DFT results

[vdW-DF3-opt1] orthorhombic Cu₅RuAl₆ (Cmmm): volume of the conventional unit cell = 310.4 Å³, number of atoms in the cell = 24
[N12] cubic PdSnSb (F-43m): volume of the conventional unit cell = 273.5 Å³, number of atoms in the cell = 12
[DFT-r2SCAN] K5HfO3N (P4/nmm): volume of the conventional unit cell = 553.4 Å³, number of formula units Z = 2
[DFT-PBEsol] orthorhombic Fe₅Ag₃PtNi (Pmm2): volume of the conventional unit cell = 134.0 Å³, number of formula units Z = 1
[DFT-PBEsol] VTi3Si2Ge2 (Pm): volume of the conventional unit cell = 117.3 Å³, number of atoms in the cell = 8
[DFT-r2SCAN] hexagonal KC₉ (P-62m): volume of the conventional unit cell (40 atoms) = 515.6 Å³
[DFT-r2SCAN] FeCo6Al5 (P-3m1): volume of the conventional unit cell (Z = 1) = 136.1 Å³
[DFT-r2SCAN] BaAuZn2Ga (I4mm): volume of the conventional unit cell = 222.1 Å³, number of formula units Z = 2, volume per atom = 22.21 Å³
[DFT-r2SCAN] LiAlO2 (I-42d): volume of the conventional unit cell (Z = 4) = 161.0 Å³, volume per atom = 10.06 Å³
[PET-MAD-S 1.6 (machine-learned potential)] In5AlSb6 (P-4m2): volume of the conventional unit cell (Z = 1) = 407.9 Å³, volume per atom = 33.99 Å³
[HSEsol] orthorhombic phosphorus trifluoride (PF₃) (Pnma): volume of the conventional unit cell = 384.5 Å³, number of formula units Z = 4
[DFT-r2SCAN] tetragonal Li₄Be₄Sb₃As (I-42m): volume of the conventional unit cell = 386.2 Å³, number of formula units Z = 2
[DFT-r2SCAN] monoclinic AlV₃O₉ (C2/c): volume of the conventional unit cell (Z = 4) = 756.1 Å³
[DFT-PBE] Cs2Sn2Cl3Br3 (P-4m2): volume of the conventional unit cell = 385.2 Å³, number of atoms in the cell = 10
[DFT-PBE] rhombohedral Cr₃Mo₃Si₂ (R32): volume of the conventional unit cell (hexagonal axes, 24 atoms) = 317.0 Å³
[r2SCAN+U] CeAl2AmO6 (Imm2): volume of the conventional unit cell (Z = 2) = 213.2 Å³, volume per atom = 10.66 Å³
[DFT-r2SCAN] orthorhombic VWPt₂ (Pmm2): volume of the conventional unit cell (Z = 1) = 58.64 Å³, volume per atom = 14.66 Å³
[PET-OMat-S (machine-learned potential)] orthorhombic CoPdNiSi₆ (Imm2): volume of the conventional unit cell = 251.4 Å³, number of atoms in the cell = 18
[MACE-MPA-0 (machine-learned potential)] cubic Ag₆SbAsO₈ (P23): volume of the conventional unit cell = 250.8 Å³, number of atoms in the cell = 16
[r2SCAN+D4] rhombohedral CaCu₂Ga (R-3m): volume of the conventional unit cell (hexagonal axes) = 223.5 Å³, number of atoms in the cell = 12
[HISS] monoclinic ordered Rb₀.₅Cs₀.₂₅K₀.₂₅AgS (C2/m): volume of the conventional unit cell = 657.5 Å³, number of atoms in the cell = 24
[DFT-r2SCAN] MgZn2O3 (Pmn21): volume of the conventional unit cell (Z = 2) = 141.7 Å³
[r2SCAN+rVV10] monoclinic K₁₁Bi₅O₁₂ (Cm): volume of the conventional unit cell = 1186 Å³, number of atoms in the cell = 56
[r2SCAN+D4] SbCO2I3 (R32): volume of the conventional unit cell (hexagonal axes) = 646.6 Å³, number of formula units Z = 3